Computed values

Ba2 Cu1 F14 Mg1 V2 (No. 15)
functional: r²SCAN+U
E above hull: 26 meV/atom
mass density: 4.61 g/cm3